AuPt in P-6m2
functional: HSE06 hybrid DFT
unit-cell volume: 40.50 Å³
number of formula units Z: 1

monoclinic rubidium potassium chloride Rb2K7Cl11 in P2/m
functional: r2SCAN+rVV10
volume of the conventional unit cell (Z = 1): 661.2 Å³

monoclinic sodium iron oxide NaFe2O4 in P2/m
functional: r2SCAN meta-GGA
unit cell volume: 80.50 Å³
number of atoms in the cell: 7

AlB2-type ScB2
functional: PBE+D3
cell volume V (3 atoms): 29.25 Å³

monoclinic GeHf2O6 in C2
functional: DFT (PBE)
volume of the unit cell (18 atoms): 382.4 Å³

trigonal GeSi2 in P-3m1
functional: DFT (PBEsol)
volume of the conventional unit cell: 251.9 Å³
number of atoms in the cell: 12

B2 TiZn
functional: r2SCAN+rVV10
unit cell volume (Z = 1): 30.12 Å³

SrGa6 in Pm-3m
functional: vdW-DF2
volume of the unit cell (Z = 1): 240.0 Å³

hexagonal niobium zinc nitride Nb2ZnN in P6_3/mmc
functional: DFT (PBEsol)
conventional cell volume: 111.4 Å³
number of formula units Z: 2

Ta2WNb2MoC3N3 in Cm
functional: rev-vdW-DF2
conventional cell volume: 253.0 Å³
number of atoms in the cell: 24

monoclinic MoIBr3 in P2_1/m
functional: r2SCAN+rVV10
unit cell volume (20 atoms): 643.2 Å³

monoclinic tantalum antimonide TaSb2 in C2/m
functional: PET-OMAD-S (machine-learned potential)
volume of the unit cell (Z = 4): 265.7 Å³